Calculated properties

When HNO3 (Cm, #8) is calculated with r2SCAN+rVV10, the cell volume V (Z = 2) is 103.5 Å³ and the volume per atom is 10.35 Å³.

When HfVSe4 (Pc, #7) is calculated with DFT-PBEsol, the conventional cell volume (12 atoms) is 257.7 Å³.

When VFeCoNi (Pmmm, #47) is calculated with SevenNet-0 (machine-learned potential), the volume of the unit cell is 45.07 Å³ and the number of atoms in the cell is 4.

When HgCd2Te3 (Pmn21) is calculated with DFT-HSE06, the unit cell volume is 424.1 Å³ and the number of atoms in the cell is 12.

When BaSrF4 (P-6, #174) is calculated with DFT-r2SCAN, the cell volume is 288.4 Å³ and the number of formula units Z is 3.

We ran DFT-r2SCAN on FeMoO3(AsO4) (R3, #146) and found that its cell volume (hexagonal axes) is 492.6 Å³ and its number of formula units Z is 3.

We ran SevenNet-l3i5 (machine-learned potential) on BiAlPAs (Pmm2, #25) and found that its cell volume (4 atoms) is 112.9 Å³.

When SrBiFeZrO6 (R3) is calculated with DFT-HSE06 (remark: not the ground state), the volume of the unit cell (hexagonal axes) is 398.6 Å³ and the number of formula units Z is 3.

When Ac3Sn (Pm-3m, #221) is calculated with DFT-r2SCAN, the cell volume V (4 atoms) is 150.7 Å³ and the volume per atom is 37.68 Å³.

We ran DFT-PBEsol on indium mononitride and found that its cell volume V is 61.66 Å³, its number of atoms in the cell is 4 and its volume per atom is 15.41 Å³.

We ran MACE-MPA-0 (machine-learned potential) on Rb2KCu3AsP (R3m, #160) and found that its unit cell volume (hexagonal axes, 24 atoms) is 648.5 Å³.

We ran DFT-r2SCAN on Pd2AuZn5 (I4/mmm, #139) and found that its cell volume is 231.8 Å³, its number of formula units Z is 2 and its volume per atom is 14.49 Å³.